Calculated properties

DFT (LDA) run on Ga8TeSe5S2 (P3m1), neutral Se vacancy (site 5 of 5), 48-atom cell, from the pure elements (remark: doubtful: it includes the strain energy of another functional's geometry) finished: ΔE_f = 3.0 eV
DFT-PBEsol run on Pd6Au5Al (Immm), neutral Pd vacancy (next to 1 Al, 7 Au and 5 Pd), 24-atom cell, from the pure elements (remark: doubtful: it relaxed to a cell whose proportions differ from the given one's by over 8%) finished: ΔE_f = 1.1 eV
r²SCAN+rVV10 run on ZnInAsTe (Pmn2₁), V_{Zn}⁰ defect, in the zinc-rich limit finished: ΔE_f = 2.4 eV
DFT (r2SCAN) run on YCo₂B₂ (I4/mmm), V_{B}⁰ defect, in the boron-rich limit finished: ΔE_f = 2.6 eV
r²SCAN+rVV10 run on Pb₄S₃Se (Cmmm), Se_{Pb}⁰ defect (site 3 of 4), vs. pure elements, 32 atoms/cell (remark: doubtful: it includes the strain energy of another functional's geometry) finished: ΔE_f = 2.5 eV
r²SCAN+U run on Sr6YCr(BO3)6 (R-3), neutral Sr vacancy, Sr-rich finished: ΔE_f = 9.3 eV
vdW-DF2 run on SrCa₂YPt (P4/mmm), V_{Y}⁰ defect, vs. pure elements, 30 atoms/cell (remark: doubtful: it includes the strain energy of another functional's geometry) finished: ΔE_f = 0.8 eV
DFT-PBEsol run on Ru₄Al₃B₂ (P4/mmm), V_{Al}⁰ defect (next to 4 Al, 2 B and 8 Ru), vs. pure elements, 36 atoms/cell finished: ΔE_f = 3.1 eV
DFT (r2SCAN) run on Zn4TeSe2S (I-42m), neutral Zn vacancy, Zn-rich finished: ΔE_f = 3.4 eV
r²SCAN+rVV10 run on Ag2RhBr6 (P-31m), neutral Br vacancy, 27-atom cell, from the pure elements (remark: doubtful: it includes the strain energy of another functional's geometry) finished: ΔE_f = 1.7 eV
hybrid DFT (HSE06) run on Hg₆ZnSe₃Te₄ (Cm), Se_{Hg}⁰ defect (site 5 of 6), vs. pure elements, 42 atoms/cell (remark: doubtful: it includes the strain energy of another functional's geometry) finished: ΔE_f = 1.7 eV
DFT (r2SCAN) run on SrCaLaNbO₆ (Pc), V_{Nb}⁰ defect, in the niobium-rich limit finished: ΔE_f = 15.9 eV